Calculated properties

## CsCmPo2 (R-3m)
r²SCAN+rVV10 results
dNN(Cm–Po): 3.23 Å
minimum Cs–Po interatomic distance: 3.85 Å

## V4O9 (Pnma)
r2SCAN results
minimum V–O interatomic distance: 1.58 Å

## PdInSn3 (C2/m)
r2SCAN results
minimum Pd–Sn interatomic distance: 2.72 Å
minimum Pd–In interatomic distance: 2.73 Å

## AgB2S4O16 (P-1)
r2SCAN results
minimum S–O interatomic distance: 1.41 Å
minimum B–O interatomic distance: 1.46 Å
minimum Ag–O interatomic distance: 2.13 Å

## Zr2Mn3Ge (C2/m)
r2SCAN results
Mn–Mn nearest-neighbor distance: 2.55 Å
minimum Mn–Ge interatomic distance: 2.61 Å
minimum Zr–Mn interatomic distance: 3.01 Å

## KPb4S5 (C2/m)
r²SCAN+rVV10 results
minimum Pb–S interatomic distance: 2.84 Å
minimum K–S interatomic distance: 3.07 Å

## C15H9BrN6O8 (P-1)
r²SCAN+rVV10 results
minimum C–H interatomic distance: 1.08 Å
minimum O–N interatomic distance: 1.22 Å
minimum C–N interatomic distance: 1.33 Å
C–C nearest-neighbor distance: 1.35 Å
minimum H–Br interatomic distance: 2.62 Å

## Y3Ag2In (P4/mmm)
r2SCAN results
minimum Y–Ag interatomic distance: 3.13 Å
minimum Y–In interatomic distance: 3.25 Å

## Ru-1212 (Sr2GdCu2RuO8) (P4/mbm)
r²SCAN+U results
minimum Cu–O interatomic distance: 1.92 Å
minimum Ru–O interatomic distance: 1.93 Å
minimum Gd–O interatomic distance: 2.42 Å
minimum Sr–O interatomic distance: 2.69 Å

## Ba2ZnBi3 (Pmm2)
r²SCAN+rVV10 results
minimum Zn–Bi interatomic distance: 2.70 Å
Bi–Bi nearest-neighbor distance: 3.20 Å
minimum Ba–Bi interatomic distance: 3.58 Å

## C14H8CuN8 (Cc)
r²SCAN+rVV10 results
minimum C–H interatomic distance: 1.08 Å
minimum C–N interatomic distance: 1.17 Å
minimum Cu–N interatomic distance: 1.95 Å

## C8H8DyNO9 (P-1)
r²SCAN+rVV10 results
minimum H–O interatomic distance: 0.97 Å
minimum N–H interatomic distance: 1.03 Å
minimum H–C interatomic distance: 1.08 Å
minimum C–O interatomic distance: 1.25 Å
C–C nearest-neighbor distance: 1.37 Å
minimum Dy–O interatomic distance: 2.29 Å

## ZnGeF6 (Fm-3m)
r2SCAN results
minimum Ge–F interatomic distance: 1.80 Å
minimum Zn–F interatomic distance: 2.01 Å

## MnNp2I8 (C2/m)
r²SCAN+U+rVV10 results
minimum Mn–I interatomic distance: 2.90 Å
minimum Np–I interatomic distance: 3.11 Å

## Li2CoP4O12 (C2/c)
r²SCAN+U results
minimum P–O interatomic distance: 1.48 Å
minimum Li–O interatomic distance: 1.93 Å
minimum Co–O interatomic distance: 2.06 Å

## CsSmW2O8 (P-3m1)
r2SCAN results
minimum W–O interatomic distance: 1.74 Å
minimum Sm–O interatomic distance: 2.31 Å
minimum Cs–O interatomic distance: 3.27 Å

## Na2BeGeCl6 (R3)
r²SCAN+rVV10 results
minimum Be–Cl interatomic distance: 1.93 Å
minimum Ge–Cl interatomic distance: 2.36 Å
minimum Na–Cl interatomic distance: 2.76 Å

## HfFeIrSn (F-43m)
r2SCAN results
minimum Fe–Sn interatomic distance: 2.77 Å
minimum Hf–Fe interatomic distance: 2.77 Å
minimum Hf–Ir interatomic distance: 2.77 Å

## YAlCO (R-3m)
r2SCAN results
minimum Al–O interatomic distance: 1.82 Å
minimum Al–C interatomic distance: 2.11 Å
minimum Y–O interatomic distance: 2.26 Å
minimum Y–C interatomic distance: 2.56 Å

## La6RuBi2 (P-62m)
r²SCAN+rVV10 results
minimum La–Ru interatomic distance: 2.95 Å
minimum La–Bi interatomic distance: 3.42 Å

## K3TbSi2O7 (P6_3/mcm)
r2SCAN results
minimum Si–O interatomic distance: 1.62 Å
minimum Tb–O interatomic distance: 2.26 Å
minimum K–O interatomic distance: 2.75 Å

## Na2Po5 (C2/m)
r²SCAN+rVV10 results
Po–Po nearest-neighbor distance: 3.12 Å
minimum Na–Po interatomic distance: 3.34 Å

## spinel Er2CdS4
r2SCAN results
minimum Cd–S interatomic distance: 2.56 Å
minimum Er–S interatomic distance: 2.71 Å

## Na2CoTiF8 (Cmmm)
r²SCAN+U results
minimum Ti–F interatomic distance: 1.86 Å
minimum Co–F interatomic distance: 1.88 Å
minimum Na–F interatomic distance: 2.19 Å